Computed values

monoclinic Pt3Si, Sb_Si center, on 1 of 8 sublattice sites | PBEsol | mean density of states in a window of roughly ±0.4 eV centred on E_F: 0.329 states/eV per atom
Sc4HfN4 (scandium hafnium nitride) (R-3m, No. 166), neutral v_N center (next to 3 Hf and 3 Sc), periodic cell with 36 atoms | HSE06 | mean density of states in a window of roughly ±0.4 eV centred on E_F: 0.287 states/eV per atom
Au8In2Ge (Immm) | PBEsol | mean density of states in a window of roughly ±0.4 eV centred on E_F: 0.332 states/eV per atom
PdNi2Ge4 (palladium nickel germanide) (R-3m, No. 166), Fe_Ni center, on 1 of 8 sublattice sites | r2SCAN+SOC | mean density of states in a window of roughly ±0.4 eV centred on E_F: 0.369 states/eV per atom
Mo3S6Se2Sn (P3m1, No. 156), N_S center (site 2 of 6), on 1 of 18 sublattice sites | rVV10 | mean density of states in a window of roughly ±0.4 eV centred on E_F: 0.132 states/eV per atom
Pd2PTe3 (P-3m1) | r2SCAN-L | mean density of states in a window of roughly ±0.4 eV centred on E_F: 0.453 states/eV per atom
PtSe2 (Pa-3) | GFN1-xTB (tight binding) | mean density of states in a window of roughly ±0.4 eV centred on E_F: 0.513 states/eV per atom
Sc3Ni7P4 (scandium nickel phosphide) (C2/m, No. 12), neutral v_Ni center (site 4 of 4), periodic cell with 28 atoms | LDA | mean density of states in a window of roughly ±0.4 eV centred on E_F: 0.612 states/eV per atom
Ti3B4 (titanium boride) (C2/m, No. 12), Au_Ti center (7-fold site), on 1 of 15 sublattice sites | r²SCAN | mean density of states in a window of roughly ±0.4 eV centred on E_F: 0.332 states/eV per atom
VNiSi (vanadium nickel silicide) (Pnma, No. 62), uniaxial [001] strain of +2.4% | r²SCAN | mean density of states in a window of roughly ±0.4 eV centred on E_F: 0.708 states/eV per atom | strain energy E_s: 4.315 meV atom⁻¹ | uniaxial normal stress (compression negative): 4.883 GPa
BaTeS (P21/m) | rev-vdW-DF2 | mean density of states in a window of roughly ±0.4 eV centred on E_F: 0.158 states/eV per atom
Rh3IrGe4 (Pm), neutral Ir interstitial, 32-atom cell | PBEsol | mean density of states in a window of roughly ±0.4 eV centred on E_F: 0.403 states/eV per atom
As2Ga6N3P (P31m, No. 157) | AM05 | mean density of states in a window of roughly ±0.4 eV centred on E_F: 0.105 states/eV per atom
SrN (strontium nitride) (C2/m, No. 12) | HSE06 | mean density of states in a window of roughly ±0.4 eV centred on E_F: 0.344 states/eV per atom
Co2Au10InSn3 intermetallic (Cm, No. 8), spin-unpolarized | TM | mean density of states in a window of roughly ±0.4 eV centred on E_F: 0.574 states/eV per atom
CSi6 (R3m, No. 160), neutral Si_C center (site 1 of 2), periodic cell with 42 atoms | HSE06 | mean density of states in a window of roughly ±0.4 eV centred on E_F: 0.021 states/eV per atom
W2IrRh intermetallic (Pmma, No. 51), (1+1) SL | AM05 | mean density of states in a window of roughly ±0.4 eV centred on E_F: 0.672 states/eV per atom
BaCaIr2N2 (barium calcium iridium nitride) (P-4m2, No. 115), neutral Ca_Ir center, periodic cell with 24 atoms | TM | mean density of states in a window of roughly ±0.4 eV centred on E_F: 0.366 states/eV per atom
Hf4MoPd intermetallic (P4/mmm, No. 123), Ta_Hf center (next to 9 Hf, 1 Mo and 4 Pd), on 1 of 16 sublattice sites | HSE06 | mean density of states in a window of roughly ±0.4 eV centred on E_F: 0.914 states/eV per atom
C2SiTa (P-4m2, No. 115), neutral v_Si center, periodic cell with 32 atoms | HSE06 | mean density of states in a window of roughly ±0.4 eV centred on E_F: 0.244 states/eV per atom
GeSb2Zr6 (P-62c, No. 190) | AM05 | mean density of states in a window of roughly ±0.4 eV centred on E_F: 0.625 states/eV per atom
SrCd6ZnAg3 intermetallic (Amm2, No. 38), at p = 4 GPa | HSE06 | mean density of states in a window of roughly ±0.4 eV centred on E_F: 0.346 states/eV per atom
GeLa2Ni2Si (P4mm, No. 99), neutral Ni_Ge center, periodic cell with 24 atoms | MS2 | mean density of states in a window of roughly ±0.4 eV centred on E_F: 0.801 states/eV per atom
Hf2TiPt9 intermetallic (P-3m1, No. 164), under biaxial strain of -1.5% in the (0001) plane | LDA | mean density of states in a window of roughly ±0.4 eV centred on E_F: 0.474 states/eV per atom